Simulation summary

[r²SCAN+rVV10] B1 NaI (100) on trirutile-type MgTa2O6 (100): interface separation energy = 0.542 J/m^2, shortest nearest-neighbour distance across the interface = 2.28 Å, interface dipole barrier = -0.774 eV
[BLYP] tetragonal LaAgAlSi2 (space group I4mm): density of states within about 0.2 eV of the Fermi energy = 0.325 states/eV per atom